First-principles data

## RbLi2BO3 in Pnma
r²SCAN+rVV10, harmonic results
lowest phonon frequency at zone-boundary points that double the primitive cell (dispersion-corrected r2SCAN, negative if imaginary): 47.3 cm⁻¹
highest q = 0 phonon frequency from the analytic part of the r2SCAN dynamical matrix: 1321 cm⁻¹
frequency of the lowest-lying optic mode at the Brillouin-zone centre (r²SCAN, imaginary taken as negative): 50 cm⁻¹
⟨ωph⟩ (r2SCAN): 463 cm⁻¹
zero-point energy (ZPE) calculated with r2SCAN: 86.2 meV atom⁻¹
top-to-bottom frequency ratio of the lowest-lying gap in the r2SCAN+vdW phonon spectrum (set to 1 in the absence of a gap): 1.07